First-principles data

Calculations on rhombohedral RbSbO3 (R-3, rhombohedral) with r²SCAN+rVV10 yield a Fröhlich α_e of 2.06, a binding energy of the large electron polaron of 109.7 meV, an electron large-polaron effective mass of 0.637 mₑ, a static dielectric constant used in the polaron calculation of 7.1 and an average energy of the polar LO modes of 52 meV.